| Compound | Symmetry | Case | Functional | Remark | E_f [eV/atom] |
|---|---|---|---|---|---|
| MnFe4Ga | P-1 | - | DFT (r2SCAN) | - | -0.05 |
| Sr4MnCuO6 | C2/m | - | OFR2 | doubtful: it includes the strain energy of another functional's geometry | -2.36 |
| TiGe2O6 | C2/c | - | DFT (r2SCAN) | - | -2.27 |
| TlTmSnBr6 | P312 | - | r²SCAN+rVV10 | - | -1.41 |
| Na3MoF7 | Cm | - | r²SCAN+U | - | -2.95 |
| ScFeRh2Sb2 | Pmn21 | - | DFT (r2SCAN) | - | -0.66 |
| SnxPt1−xO2 (x = 0.5) | P42/mnm | substitutionally disordered alloy | DFT (r2SCAN) | The cell didn't keep the structure that is given, since the atoms of one kind of site moved 0.13 Å together, so its values are those of a distorted form | -1.23 |
| Ca4CuAu3 | Pmm2 | - | DFT (r2SCAN) | - | -0.67 |
| Sc4Rh2Au | R-3m | - | DFT (r2SCAN) | - | -0.82 |
| BaB2ZrS3O3 | P1 | - | WC | - | -2.18 |
| AlSb1−xPx (x = 0.636) | F-43m | substitutionally disordered alloy | r²SCAN+rVV10 | - | -0.50 |
| Zn2FeWO6 | P21/c | - | r²SCAN+U | - | -1.82 |
| Ag2NaTa3O9 | P-3m1 | - | DFT-PBEsol | - | -2.22 |
| SrSe2 | I4/mcm | - | r²SCAN+rVV10 | - | -1.58 |
| Ta2CuAs4 | P-4m2 | - | hybrid DFT (HSE06) | doubtful: it includes the strain energy of another functional's geometry | -0.17 |
| Sc2ZnSe | Cmcm | - | PET-MAD-S 1.6 (machine-learned potential) | - | -1.11 |
| TlMg2In2Cl7 | C2/m | - | r²SCAN+rVV10 | - | -1.64 |
| Cu3VS3 | Cm | - | r²SCAN+rVV10 | - | -0.55 |
| AcCoSeO6 | P312 | - | r²SCAN+U | - | -1.85 |
| thortveitite-type Mn2As2O7 | - | - | r²SCAN+U | - | -1.75 |
| Sr10Bi4O3 | I4/mmm | - | r²SCAN+rVV10 | - | -1.71 |
| Na2SnCl4 | Cmmm | - | DFT-PBEsol | - | -1.49 |
| MgCd3SeTeS2 | Amm2 | - | DFT (LDA) | - | -0.71 |
| Sc2ZrAlO | P4/mmm | - | DFT (r2SCAN) | - | -1.48 |
| C10H10CdCl2N2S2 | Fdd2 | - | r²SCAN+rVV10 | - | -0.19 |
| Cs5Nb2S4Br9 | Immm | - | r²SCAN+rVV10 | - | -1.55 |
| AgAlSe2 | P42/m | - | r²SCAN+rVV10 | - | -0.61 |
| PtSnS | R3 | - | DFT (r2SCAN) | - | -0.63 |
| Ag3MnBr8 | C2/m | - | r²SCAN+U+rVV10 | - | -0.53 |
| PtPdSi4 | R-3m | - | hybrid DFT (HSE06) | doubtful: it includes the strain energy of another functional's geometry | -0.35 |
| ScZn2 | P-62m | - | SevenNet-0 (machine-learned potential) | doubtful: it relaxed to a cell whose proportions differ from the given one's by over 8% | -0.38 |
| BaSrAg10 | Pmmm | - | DFT (r2SCAN) | - | -0.17 |